{"formula": "monoclinic Au2 Ba1 Cu1 Te3", "sg": "P2_1/m, no. 11", "xc": "r2SCAN meta-GGA", "magnetic moment [μB per formula unit]": 0.00}
{"formula": "tetragonal Al1 Cu1 N2 Rb1", "sg": "P-4m2, no. 115", "xc": "r2SCAN meta-GGA", "remark": "another spin order may be lower", "magnetic moment [μB per formula unit]": 0.98}
{"formula": "rhombohedral Cu3 K3 Sb2", "sg": "R-3m, no. 166", "xc": "r2SCAN+rVV10", "magnetic moment [μB per formula unit]": 0.00}
{"formula": "cubic tetrairon nitride", "sg": "Pm-3m, no. 221", "xc": "r2SCAN+rVV10", "magnetic moment [μB per formula unit]": 10.56}
{"formula": "rhombohedral Cl6 Mn1 Ra2", "sg": "R-3, no. 148", "xc": "r2SCAN+U", "magnetic moment [μB per formula unit]": 0.00}
{"formula": "tetragonal Al4 Ca1 Ti1", "sg": "P4/nmm, no. 129", "xc": "r2SCAN meta-GGA", "magnetic moment [μB per formula unit]": 0.00}
{"formula": "hexagonal nickel chloride", "sg": "P6_3mc, no. 186", "xc": "r2SCAN+rVV10", "remark": "other calculations of this phase find no net moment", "magnetic moment [μB per formula unit]": 2.00}
{"formula": "tetragonal Br1 I2 O1 Rb5", "sg": "P4/mmm, no. 123", "xc": "r2SCAN+rVV10", "magnetic moment [μB per formula unit]": 0.00}
{"formula": "Ba3Nb2O8", "sg": "R-3", "xc": "r2SCAN+rVV10", "magnetic moment [μB per formula unit]": 0.00}
{"formula": "cubic Fe1 Mn2 Sn1", "sg": "F-43m, no. 216", "xc": "DFT-LDA", "remark": "another spin order may be lower", "magnetic moment [μB per formula unit]": 7.83}
{"formula": "hexagonal rubidium cadmium bromide", "sg": "P6_3/mmc, no. 194", "xc": "HSE06 hybrid DFT", "magnetic moment [μB per formula unit]": 0.00}
{"formula": "orthorhombic Ba6 Bi1 Si2", "sg": "Immm, no. 71", "xc": "r2SCAN meta-GGA", "magnetic moment [μB per formula unit]": 0.76}
{"formula": "tetragonal bismuth pentafluoride", "sg": "I4/m, no. 87", "xc": "r2SCAN+rVV10", "magnetic moment [μB per formula unit]": 0.00}
{"formula": "hexagonal Np1 Pd3", "sg": "P6_3/mmc, no. 194", "xc": "r2SCAN meta-GGA", "remark": "another spin order may be lower", "magnetic moment [μB per formula unit]": 3.41}
{"formula": "orthorhombic Lu1 N1 Ti2", "sg": "Cmmm, no. 65", "xc": "r2SCAN meta-GGA", "magnetic moment [μB per formula unit]": 0.00}
{"formula": "monoclinic O4 Zn2 Zr1", "sg": "Pc, no. 7", "xc": "r2SCAN+rVV10", "magnetic moment [μB per formula unit]": 0.00}
{"formula": "orthorhombic Ca1 I3 Tl1", "sg": "Cmcm, no. 63", "xc": "HSEsol", "magnetic moment [μB per formula unit]": 0.00}
{"formula": "SmCoGe", "sg": "Pnma", "xc": "DFT (PBEsol)", "remark": "other calculations of this phase find no net moment", "magnetic moment [μB per formula unit]": 5.31}
{"formula": "hexagonal B1 Ba3 K1 O3 Sb2", "sg": "P-6m2, no. 187", "xc": "HSE06 hybrid DFT", "magnetic moment [μB per formula unit]": 0.00}
{"formula": "GdBiSO2", "sg": "Cm", "xc": "SOGGA11", "remark": "another spin order may be lower", "magnetic moment [μB per formula unit]": 7.0}
{"formula": "orthorhombic Cr1 F5 Sc1", "sg": "Immm, no. 71", "xc": "DFT (PBEsol)", "remark": "another spin order may be lower", "magnetic moment [μB per formula unit]": 4.00}
{"formula": "GdLuAcO3N", "sg": "Pnma", "xc": "r2SCAN meta-GGA", "magnetic moment [μB per formula unit]": 0.00}
{"formula": "tetragonal Cs1 Fe1 O4 V1", "sg": "I-4, no. 82", "xc": "DFT (PBE)", "magnetic moment [μB per formula unit]": 4.00}
{"formula": "cubic Ba12 Ir4 K1", "sg": "Im-3, no. 204", "xc": "r2SCAN+rVV10", "magnetic moment [μB per formula unit]": 2.11}
{"formula": "EuLuCuS3", "sg": "Cmcm", "xc": "PBE+U", "magnetic moment [μB per formula unit]": 7.00}
{"formula": "triclinic Mg1 O6 S1 Sr2", "sg": "P-1, no. 2", "xc": "r2SCAN meta-GGA", "magnetic moment [μB per formula unit]": 0.00}
{"formula": "tetragonal Ru4 Sc2 Sn1 Te1", "sg": "P4/mmm, no. 123", "xc": "r2SCAN meta-GGA", "magnetic moment [μB per formula unit]": 0.00}
{"formula": "cubic Fe3 Ru1 Sc4", "sg": "Im-3m, no. 229", "xc": "HSE06 hybrid DFT", "remark": "doubtful: the cell isn't fully relaxed; another spin order may be lower", "magnetic moment [μB per formula unit]": 8.07}
{"formula": "hexagonal Bi4 Cs1 Se1 Ti3", "sg": "P6/mmm, no. 191", "xc": "r2SCAN+rVV10", "remark": "the magnetic order is undecided", "magnetic moment [μB per formula unit]": 0.20}
{"formula": "Mn5Ir", "sg": "Cmmm", "xc": "PBEsol+SOC", "magnetic moment [μB per formula unit]": 0.00}
{"formula": "cubic Ni6 Sb1 Y12", "sg": "Im-3, no. 204", "xc": "r2SCAN meta-GGA", "remark": "the magnetic order is undecided", "magnetic moment [μB per formula unit]": 1.1}
{"formula": "monoclinic Ca2 Mn1 Rh2", "sg": "C2/c, no. 15", "xc": "r2SCAN meta-GGA", "magnetic moment [μB per formula unit]": 0.00}